1. K2In2RuO6 (C2/m): r2SCAN shifted to the HSE06 gap calculated absorption onset relative to the band gap 0.03 eV, lowest photon energy with direct absorption coefficient α_dir ≥ 10 μm⁻¹ 1.94 eV, ideal PCE at 0.5 μm absorber thickness (direct transitions only) 19.8 %
2. Cd2CrAl3O8 (R-3m, #166), +2.25% [11-20]/[0001] shear strain: r²SCAN maximum local spin moment 2.902 μ_B, E(ε) − E(0) 1.017 meV/atom, shearing stress 1.357 GPa
3. ScPSe2S2 (P-1), electrons: HSE06 + spin-orbit coupling Seebeck coefficient S at T = 600 K and doping concentration 1e+18 cm⁻³ -616 uV/K, Seebeck coefficient S at T = 600 K and doping concentration 1e+19 cm⁻³ -418 uV/K, Seebeck coefficient S at T = 600 K and doping concentration 1e+20 cm⁻³ -223 uV/K, Seebeck coefficient S at T = 600 K and doping concentration 1e+21 cm⁻³ -58 uV/K
4. Sr3Cu9Si2 (Immm): r²SCAN volume per atom 18.2 Å3/atom
5. MgZnSeS (R3m), Se vacancy, in the growth that favours it most: r2SCAN with HSE06 band edges energy of defect formation with the Fermi level at the gap centre 2.18 eV
6. Gd3InN (Pm-3m, #221): r²SCAN Gd local moment 7.02 μ_B, In local moment -0.20 μ_B, N local moment -0.16 μ_B
7. β-Si3N4 (P6_3/m, #176), neutral N monovacancy, 6h site at (0.33, 0.3, 0.25), N-rich conditions: r²SCAN defect formation energy 5.81 eV
8. Ti6IrIn (Pm-3, #200): r²SCAN Ti 3d partial density of states at the Fermi level per eV per Ti atom 1.25, Ir 5d partial density of states at the Fermi level per eV per Ir atom 0.35, In 5s partial density of states at the Fermi level per eV per In atom 0.050, In 5p partial density of states at the Fermi level per eV per In atom 0.24
9. amorphous In82Zn12W6 oxide: r2SCAN+rVV10 (remark: a learned potential made the glass; this method failed its lab check; its conductivities tend to be low) Allen-Feldman thermal conductivity at room temperature 0.752 W m-1 K-1, thermal diffusivity α at room temperature 0.303 mm²/s
10. Zr2WO4(PO4)2 (Pbcn, #60), C-on-O substitution, on the 8d position, fractional coordinates 0.07, 0.35, 0.87: r2SCAN with HSE06 band edges no. of unpaired e⁻ (charge -2) 0.00
11. Ag2HfF6 (P4_2/mnm, #136): r²SCAN ΔE(VB1–VB2) 0.00 eV
12. Mn2RuAl (F-43m, #216): r²SCAN unscreened Drude plasma energy 3.72 eV, lowest bulk plasmon energy 17.72 eV, opaque-surface solar absorptance α_sol 45 %, VLT (10 nm film) 17 %, mean imaginary part of the interband dielectric function from 800 to 2500 nm 23
13. Mg2NiAs2 (P6_3/mmc, #194): r²SCAN reflectance (λ = 450 nm) 42 %, reflectance (λ = 550 nm) 40 %, reflectance (λ = 633 nm) 42 %, reflectance (λ = 650 nm) 44 %
14. Ag3Zn (I4/mmm, #139): r²SCAN interband contribution to ε2 at 3 eV 5.8, interband contribution to ε2 at 5 eV 3.7
15. Nd3UO6Cl3 (P63/m): r²SCAN electric field gradient Vzz at U -106 ×10²¹ V/m², asymmetry parameter η of the U EFG tensor 0.00, electric field gradient Vzz at O 1.13 ×10²¹ V/m², asymmetry parameter η of the O EFG tensor 0.29, magnitude of CQ(O) 0.700 MHz, highest nuclear quadrupole resonance frequency of oxygen 0.207 MHz
16. Cu2C4N2H3SCl (P-1, #2): r2SCAN+rVV10 nearest-neighbour C–H distance 1.08 angstrom, nearest-neighbour C–N distance 1.34 angstrom, nearest-neighbour C–S distance 1.74 angstrom, nearest-neighbour Cu–N distance 1.94 angstrom, nearest-neighbour Cu–Cl distance 2.48 angstrom
17. SrCuScTeSe2 (Cmcm, #63): r2SCAN+rVV10 (remark: elastically unstable) density 5.41 g/cm^3
18. Na2NpI6 (R-3, #148): r2SCAN+rVV10 E_hull 0.0 meV/atom, cohesion energy 3.06 eV atom⁻¹, density 4.90 g/cm^3, E_form (SOC) -1.279 eV atom⁻¹
19. Mg4NiRh (Cmmm, #65), -2% (010) biaxial strain: r²SCAN (remark: without LO-TO splitting) highest phonon wavenumber at q = 0 (without LO–TO splitting) 329 cm⁻¹
20. InGa2Al2P5 (Imm2, #44): DFT-LDA hole effective mass (harmonic mean over directions) 0.262 m_0
21. diamond (C): N12 (remark: without LO-TO splitting) highest phonon wavenumber at q = 0 (without LO–TO splitting) 1293 cm⁻¹ [experiment: highest zone-centre phonon = 1332.3 cm⁻¹ (diamond, triply degenerate, only first-order mode, Raman)]
22. YZrZn (Cmcm, #63): r²SCAN DOS(EF) 0.81 per eV per atom
23. Ta2ReAu3 (P4/nmm, #129): r²SCAN density 18.66 g/cm^3, cohesion energy 5.75 eV atom⁻¹, N(EF) 0.439 per eV per atom
24. C10H10FNO3S (P-1, #2): r2SCAN+rVV10 ΔE(VB1–VB2) 0.08 eV